{"formula": "hexagonal Zr₅Sb₃S", "sg": "P6₃/mcm", "xc": "r²SCAN", "heat capacity at constant volume (50 K) [J/(mol K)]": 69.3, "heat capacity at constant volume (100 K) [J/(mol K)]": 148.5, "heat capacity at constant volume (200 K) [J/(mol K)]": 198.9, "heat capacity at constant volume (298 K) [J/(mol K)]": 212.4, "heat capacity at constant volume (600 K) [J/(mol K)]": 221.4, "heat capacity at constant volume (1000 K) [J/(mol K)]": 223.2}
{"formula": "monoclinic YSe₂O₆", "sg": "P2₁/c", "xc": "r²SCAN", "heat capacity at constant volume (50 K) [J/(mol K)]": 36.0, "heat capacity at constant volume (100 K) [J/(mol K)]": 84.6, "heat capacity at constant volume (200 K) [J/(mol K)]": 141.3, "heat capacity at constant volume (298 K) [J/(mol K)]": 171.9, "heat capacity at constant volume (600 K) [J/(mol K)]": 207.0, "heat capacity at constant volume (1000 K) [J/(mol K)]": 217.8}